Within HSE06 + spin-orbit coupling, electron carriers in chlorspodiosite (Ca<sub>2</sub>(PO<sub>4</sub>)Cl) is found to have a Seebeck coefficient α for a doping density of 1e+18/cm³ at 900 K of -550 μV K⁻¹, a Seebeck coefficient α for a doping density of 1e+19/cm³ at 900 K of -353 μV K⁻¹ and a Seebeck coefficient α for a doping density of 1e+20/cm³ at 900 K of -169 μV K⁻¹. A Sc–H defect pair (Sc<sub>Hf</sub>–H<sub>i</sub>) in m-hafnium(IV) oxide was studied in HSE06 hybrid DFT (remark: the host may rearrange around Sc_Hf(+1)), where its pair binding energy (Fermi level at the host's own trapped hole's level, positive if bound) equals 0.11 eV. Within r2SCAN meta-GGA, BaZn(CO<sub>3</sub>)<sub>2</sub> (10-14) in R-3 (terminated by O over O and CO) is found to have an energy of occupied surface states above the valence band maximum of 0.18 eV and a mean in-plane tensile surface stress of 1.1 N/m. Within r2SCAN+U, bismuth copper oxide (Bi<sub>3</sub>CuO<sub>6</sub>) in P2/c is found to have a heat of formation of -1.15 eV/atom. PbAc2S4 in I-42d was studied in r2SCAN+rVV10, where its convex hull distance ΔE<sub>hull</sub> equals 0.0 meV atom⁻¹, its energy of cohesion equals 5.32 eV/atom, its D<sub>calc</sub> equals 7.23 g/cm³ and its formation energy per atom including spin-orbit coupling equals -1.982 eV/atom. Within r2SCAN+rVV10, alpha-stannous telluride is found to have a mean on-site force constant Φ<sub>ii</sub> of Sn of 43 N/m and a mean on-site force constant Φ<sub>ii</sub> of Te of 56 N/m. cadmium indium plutonium bromide (CdInPuBr<sub>6</sub>) in P-31c was studied in r2SCAN+rVV10, where its magnetic moment per atom equals 0.56 Bohr magnetons per atom. Within r2SCAN meta-GGA, MgCdS2 in P-4m2 is found to have a V<sub>zz</sub>(Mg) of 0.29 ×10²¹ V/m², a η of the EFG at Mg of 0.10, a Mg NQCC (absolute value) of 1.40 MHz, a maximum magnesium nuclear quadrupole resonance (NQR) frequency of 0.420 MHz, a V<sub>zz</sub>(Cd) of -1.48 ×10²¹ V/m² and a η of the EFG at Cd of 0.14. Within HSE06 hybrid DFT, InMoO4F in C2/m is found to have an electronic dielectric constant of 2.82, an index of refraction of 1.68, a birefringence magnitude of 0.072, a sub-bandgap reflectance of 0.064 and an electronic dipole polarizability of 10.8 Å³ per formula unit. hexagonal Ti<sub>5</sub>Si<sub>3</sub> (0001) deposited on cubic C (111) was studied in r2SCAN+rVV10, where its closest atomic contact across the interface equals 2.01 angstrom. cesium lithium zinc oxide (CsLiZnO<sub>2</sub>) in I-4m2 was studied in MACE-MPA-0+D3(BJ) (machine-learned potential), where its bulk elastic modulus equals 46 GPa. Na4HgP2 in R-3m (at 300 K) was studied in r2SCAN+rVV10, where its a-axis κ<sub>ph</sub> within one 100 nm crystallite equals 2.0 W m⁻¹ K⁻¹, its phonon thermal conductivity in the b direction inside one 100 nm grain equals 2.0 W m⁻¹ K⁻¹ and its lattice contribution to the thermal conductivity along c within one grain of size 100 nm equals 1.5 W m⁻¹ K⁻¹. Within r2SCAN+U+rVV10, TlMnICl2 in P21/m is found to have a heat of formation of -1.19 eV/atom. Within r2SCAN meta-GGA, NbGeSb in P4/nmm is found to have an intensity reflection coefficient at 450 nm of 54 %, an intensity reflection coefficient at 550 nm of 50 %, an intensity reflection coefficient at 633 nm of 49 % and an intensity reflection coefficient at 650 nm of 49 %. SrCuGa3 in Cmcm was studied in r2SCAN meta-GGA, where its V<sub>zz</sub>(Sr) equals 3.03 ×10²¹ V/m², its η of the EFG at Sr equals 0.02, its Sr NQCC (absolute value) equals 22.3 MHz, its maximum strontium nuclear quadrupole resonance (NQR) frequency equals 3.72 MHz, its V<sub>zz</sub>(Cu) equals -1.22 ×10²¹ V/m² and its η of the EFG at Cu equals 0.84. titanium manganese iron germanide (TiMnFeGe) in F-43m was studied in r2SCAN meta-GGA, where its Ti 3d partial density of states at the Fermi level per eV per Ti atom equals 0.44, its Mn 3d partial density of states at the Fermi level per eV per Mn atom equals 0.50, its Fe 3d partial density of states at the Fermi level per eV per Fe atom equals 0.57, its Ge 4s partial density of states at the Fermi level per eV per Ge atom equals 0.025 and its Ge 4p partial density of states at the Fermi level per eV per Ge atom equals 0.14. Within r2SCAN meta-GGA, CaPtP in Pmc21 is found to have a mean Bader charge on calcium atoms of 1.45 e, a mean Bader charge on platinum atoms of -0.79 e and a mean Bader charge on phosphorus atoms of -0.66 e. A neutral He interstitial in K2Pd3Se4 in Fddd (36-atom cell) was studied in DD-RSH-CAM, where its computed largest eigenvalue gap in the neighborhood of the Fermi level equals 2.176 eV and its computed gap between the highest occupied and lowest unoccupied levels equals 2.176 eV. Within r2SCAN meta-GGA, magnesium rhodium fluoride (MgRhF<sub>6</sub>) in R-3 is found to have a r.m.s. amplitude of thermal vibration of Mg along the c-axis at T = 298 K of 0.091 angstrom, a root mean square atomic displacement (Mg, ⊥ c, 298 K) of 0.098 angstrom, a r.m.s. amplitude of thermal vibration of Rh along the c-axis at T = 298 K of 0.078 angstrom, a root mean square atomic displacement (Rh, ⊥ c, 298 K) of 0.083 angstrom, a r.m.s. amplitude of thermal vibration of F along the c-axis at T = 298 K of 0.116 angstrom and a root mean square atomic displacement (F, ⊥ c, 298 K) of 0.114 angstrom. tantalum ruthenium nitride (Ta<sub>3</sub>RuN) in Cmcm was studied in r2SCAN meta-GGA, where its Ta 5d partial density of states at the Fermi level per eV per Ta atom equals 0.62, its Ru 4d partial density of states at the Fermi level per eV per Ru atom equals 0.57 and its N 2p partial density of states at the Fermi level per eV per N atom equals 0.071. CaVO3 in C2/c was studied in r2SCAN+U, where its heat of formation equals -2.93 eV/atom. Within r2SCAN meta-GGA, the La-Y-Pd-Zn compound LaYPdZn in Amm2 is found to have a density of electronic states at ε<sub>F</sub> of 0.99 per eV per atom. Within r2SCAN meta-GGA, the Fe-Ni-Pt compound FeNi<sub>8</sub>Pt<sub>2</sub> in C2/m is found to have a local magnetic moment on Fe of 3.18 μB and a local magnetic moment on Pt of 0.31 μB. Mg<sub>3</sub>BeFe<sub>4</sub>P<sub>16</sub>O<sub>48</sub> in P2 was studied in r2SCAN+U, where its largest local moment equals 3.46 μB, its magnetization equals 0.00 T and its energy of the lowest non-ferromagnetic order relative to the ferromagnetic state equals -2 meV per magnetic atom. Within r2SCAN meta-GGA, the (111) face of Mn-Co-Ga compound MnCo<sub>5</sub>Ga<sub>4</sub> in P4/mmm is found to have a surface energy per unit area of 1.87 J m-2. Within r2SCAN+rVV10, tetragonal GeO<sub>2</sub> (100) deposited on orthorhombic LiC (011) is found to have a work of separation W<sub>sep</sub> of 0.27 J m-2, a closest atomic contact across the interface of 2.20 angstrom and an interface dipole potential step ΔV of 0.42 eV. BaSc2S3 in P-3m1 was studied in r2SCAN meta-GGA, where its daylight transmittance of a 10 nm film equals 86 %, its width of the hyperbolic frequency range equals 0.00 eV and its interband ε<sub>2</sub> averaged over 800–2500 nm equals 9.1. the Hf-Ti-Ni compound HfTiNi in Cmcm was studied in r2SCAN meta-GGA, where its interstitial electron count per f.u. equals 0.18. potassium americium oxide (K<sub>6</sub>AmO<sub>6</sub>) in R-3 was studied in r2SCAN meta-GGA, where its magnetization equals 0.14 T. Within r2SCAN meta-GGA, Mn<sub>2</sub>Al<sub>3</sub>Si<sub>3</sub>O<sub>11</sub>(OH)<sub>3</sub> in P2<sub>1</sub>/m is found to have a bulk elastic modulus of 147 GPa. The (301) surface of Pt8Ge in I4/mmm was studied in r2SCAN meta-GGA (remark: on (301), next to Pt), where its r2SCAN CH<sub>4</sub>(g) dissociative chemisorption barrier equals 0.497 eV, its final-state energy for CH<sub>4</sub> dissociation onto adjacent sites (r2SCAN) equals -0.04 eV and its CH<sub>4</sub> dissociation TS energy (r2SCAN) equals 0.50 eV. Within r2SCAN+rVV10, trigonal PtSe<sub>2</sub> (0001) deposited on rhombohedral Bi<sub>2</sub>Te<sub>3</sub> (0001) (remark: this method failed a lab check: work of separation) is found to have a work of separation W<sub>sep</sub> of 0.266 J m-2.